We ran r2SCAN on delafossite CoCuO2 and found that its cell volume V (hexagonal axes) is 117.2 Å³ and its number of atoms in the cell is 12.
We ran PBEsol on calcite-type aluminum orthoborate and found that its cell volume V (hexagonal axes) is 238.2 Å³ and its number of atoms in the cell is 30.
We ran r2SCAN+U on orthorhombic potassium copper trichloride in Ibam and found that its cell volume V (Z = 4) is 475.0 Å³.
When triclinic SnGe2Si2C in P1 is calculated with PBEsol, the cell volume V (12 atoms) is 228.1 Å³.
When monoclinic ZnMgLi4SiGeO8 in Pm is calculated with r2SCAN+D3(BJ), the cell volume V is 163.6 Å³ and the number of formula units Z is 1.
We ran PBEsol on orthorhombic GaZn2Ir3 in Cmmm and found that its cell volume V (24 atoms) is 324.2 Å³.
When rhombohedral DyCsSe2 in R-3m is calculated with r2SCAN+rVV10, the cell volume V (hexagonal axes) is 381.0 Å³, the number of atoms in the cell is 12 and the volume per atom is 31.75 Å³.
When orthorhombic In2Ca3Ge in Cmmm is calculated with r2SCAN, the cell volume V (Z = 2) is 320.6 Å³.
We ran PBEsol on tetragonal AuRu2Sc3 in P4/mmm and found that its cell volume V (6 atoms) is 100.6 Å³.
We ran revPBE on monoclinic Re4Si7 in Cm and found that its cell volume V is 617.3 Å³, its number of atoms in the cell is 44 and its volume per atom is 14.03 Å³.
We ran PBE on tetragonal ordered Sn0.25Si0.75 in P-4m2 and found that its cell volume V is 95.63 Å³, its number of atoms in the cell is 4 and its volume per atom is 23.91 Å³.
We ran r2SCAN+D3(BJ) on cubic InAg in Pm-3m and found that its cell volume V is 40.42 Å³, its number of formula units Z is 1 and its volume per atom is 20.21 Å³.
We ran rVV10 on rhombohedral Ni3PtSe6 in R3 and found that its cell volume V (hexagonal axes, Z = 3) is 571.7 Å³.
We ran vdW-DF-cx on trippkeite (copper(II) metaarsenite) and found that its cell volume V (28 atoms) is 413.0 Å³.
When Co3Fe6Ge3O16 in Cm is calculated with r2SCAN+U, the cell volume V (56 atoms) is 595.8 Å³.
When tetragonal Ni2La3N6 in I4/mmm is calculated with HSEsol (remark: not the ground state; doubtful), the cell volume V is 299.6 Å³ and the number of atoms in the cell is 22.